1. Tl3U2NpSe6 (space group C2/m): r²SCAN+rVV10 ΔEf -1.25 eV/atom
2. Bi4Ge0.2Sn0.8Te7 (space group #164), random solid solution: r²SCAN+rVV10 ΔEf -0.26 eV/atom
3. Bi2MgO6 (space group #162): PBEsol+D3(BJ) (remark: doubtful: it includes the strain energy of another functional's geometry) ΔEf -1.29 eV/atom
4. Ge6SSe4Te (space group #8): PET-OMAD-S (machine-learned potential) ΔEf -0.22 eV/atom
5. PdMg3Sr (space group #11): r²SCAN ΔEf -0.31 eV/atom
6. InScS3 (space group #11): r²SCAN+rVV10 ΔEf -1.42 eV/atom
7. Sr2Ge2Bi (space group P4/mbm): r²SCAN+rVV10 ΔEf -0.70 eV/atom
8. RuLaMg (space group #189): HSE (remark: doubtful: it includes the strain energy of another functional's geometry) ΔEf -0.19 eV/atom
9. CrCo2 (space group Cmcm): r²SCAN-L (remark: doubtful: it includes the strain energy of another functional's geometry) ΔEf 0.12 eV/atom
10. zircon-type holmium vanadate: vdW-DF3-opt2 ΔEf -3.24 eV/atom
11. MoWFe2Pt4 (space group P4/mmm), 1 + 1 superlattice: PET-OMat-S (machine-learned potential) ΔEf -0.24 eV/atom
12. LiF3 (space group #166): GGA-PBEsol (remark: doubtful: it relaxed to a cell whose proportions differ from the given one's by over 8%) ΔEf -1.27 eV/atom
13. Au3Ba2 (space group #166): r²SCAN ΔEf -0.80 eV/atom
14. MgNa3Rb3I8 (space group #166): r²SCAN+rVV10 ΔEf -1.49 eV/atom
15. Ni3Ru4Cu (space group #10): HSE ΔEf 0.31 eV/atom
16. AlHf4C2Se (space group #187): GAM ΔEf -0.44 eV/atom